hexagonal copper(I) iodide (11-20)/cubic scandium oxide (100) was studied in r2SCAN+rVV10 with HSE06 band edges, where its valence band offset of CuI with respect to Sc2O3 equals 2.14 eV and its conduction band offset of CuI with respect to Sc2O3 equals -0.95 eV.
Within r2SCAN+rVV10, the 121Sb Mössbauer spectrum of Ni2SbSe3 in R-3m, rhombohedral is found to have an isomer shift at Sb nuclei (InSb standard) of -3.62 mm/s, a quadrupolar coupling constant at the Sb nucleus of 1.50 mm/s, an electric field gradient Vzz at Sb of -3.42 ×10²¹ V/m² and a Sb-site field-gradient asymmetry parameter of 0.00.
AgO2Sr in P4/mmm, tetragonal was studied in DFT-r2SCAN, where its interband ε2 at 0.5 eV equals 0.00, its interband ε2 at 0.75 eV equals 0.00, its interband ε2 at 1 eV equals 0.00, its interband ε2 at 1.25 eV equals 0.06, its interband ε2 at 1.5 eV equals 0.27 and its interband ε2 at 2 eV equals 0.50.
AlCoCrIr in F-43m, cubic was studied in DFT-r2SCAN, where its reflectivity for light of wavelength 450 nm equals 57 %, its reflectivity for light of wavelength 550 nm equals 50 %, its reflectivity for light of wavelength 633 nm equals 48 % and its reflectivity for light of wavelength 650 nm equals 47 %.